Calculated properties

Pd$_6$CuAu [No. 10] by N12 → cell volume 118.3 Å³, number of atoms in the cell 8
Na$_4$ZnP$_6$O$_{18}$·6H$_2$O [No. 2] by r2SCAN meta-GGA → volume of the unit cell (47 atoms) 522.6 Å³
Hf$_2$CoAl$_4$ [No. 8] by HSE06 hybrid DFT → cell volume V 231.8 Å³, number of atoms in the cell 14
zinc-blende gallium arsenide by DFT-LDA → volume of the unit cell 177.7 Å³, number of formula units Z 4
NaMgCuF$_6$ [No. 149] by HSE06 hybrid DFT → volume of the unit cell (9 atoms) 113.1 Å³
Hf$_2$Sn$_2$Se$_3$S$_5$ [No. 8] by optB88-vdW → unit cell volume 590.7 Å³, number of formula units Z 2
Pt$_8$Pd$_3$Au [No. 12] by MACE-MPA-0 (machine-learned potential) → cell volume V (24 atoms) 378.6 Å³
TaNb$_2$Ag$_6$In$_3$ [No. 65] by HSE06 hybrid DFT → unit cell volume (Z = 2) 446.1 Å³
Ti$_2$Ta$_2$NbCo$_5$ [No. 123] by GGA-PBEsol → volume of the conventional unit cell (Z = 1) 131.6 Å³, volume per atom 13.16 Å³
MoCo$_3$ [No. 187] by rVV10 → unit cell volume (4 atoms) 49.71 Å³
BaNiTe$_2$O$_8$ [No. 148] by r2SCAN meta-GGA → unit cell volume (hexagonal axes, 36 atoms) 524.1 Å³, volume per atom 14.56 Å³
zinc-blende gallium phosphide by GGA-PBEsol → unit-cell volume 160.6 Å³, number of atoms in the cell 8, volume per atom 20.07 Å³
manganese(III) oxychloride [No. 11] by r2SCAN+U → unit cell volume (Z = 2) 104.2 Å³, volume per atom 17.37 Å³
ScFeCo$_2$C [No. 123] by GGA-PBEsol → conventional cell volume 53.38 Å³, number of formula units Z 1
B2NP [Pmn21] by r2SCAN meta-GGA → unit cell volume (Z = 2) 69.26 Å³
Fe$_2$Al [No. 164] by r2SCAN meta-GGA → unit cell volume 73.56 Å³, number of atoms in the cell 6